{"compound": "rhombohedral Al2Br8GaRb", "space_group": "R-3, rhombohedral", "method": "r2SCAN+rVV10 shifted to the HSE06 gap", "refractive index at long wavelengths": 1.84, "electronic permittivity": 3.37, "refractive index at 589 nm": 1.88, "birefringence at long wavelengths": 0.007, "birefringence at 589 nm": 0.008, "Abbe number": 25}
{"compound": "tetragonal Cu3GeSe4", "space_group": "I-42m, tetragonal", "method": "DFT-r2SCAN", "root-mean-square Fermi velocity [10⁵ m/s]": 3.66, "plasma frequency along a [eV]": 3.01, "plasma frequency along b [eV]": 3.01, "plasma frequency along c [eV]": 2.94}